Simulation summary

Compound & Symmetry & Theory & Colour CIELAB (L*) & Colour CIELAB (a*) & Colour CIELAB (b*) & Colour CIELAB (C*) \\
\hline
P2 Sc1 Y1 & R3̄m, rhombohedral & DFT-r2SCAN & 68 & 0.00 & 1 & 1 \\